In5Bi3 in I4/mcm
functional: r2SCAN+rVV10
modulus of rigidity: 7 GPa
elastic modulus: 20 GPa

olivine-type Mg2SiSe4
functional: DFT-r2SCAN
modulus of rigidity: 26.6 GPa
elastic modulus: 67.6 GPa
negative ratio of transverse to axial strain: 0.27
volumetric mass density: 3.97 g/cm³
bulk modulus under hydrostatic loading: 48.4 GPa
universal anisotropy index A^U: 0.31

CrPt6Al in P4/mmm
functional: DFT-r2SCAN
modulus of rigidity: 89.7 GPa
elastic modulus: 239 GPa
negative ratio of transverse to axial strain: 0.33
volumetric mass density: 17.5 g/cm³
bulk modulus under hydrostatic loading: 241 GPa
universal anisotropy index A^U: 0.25

CeRh2P2 in P4/nmm
functional: DFT-r2SCAN
modulus of rigidity: 71.5 GPa
elastic modulus: 187 GPa
negative ratio of transverse to axial strain: 0.31
volumetric mass density: 8.23 g/cm³
bulk modulus under hydrostatic loading: 161 GPa
universal anisotropy index A^U: 0.22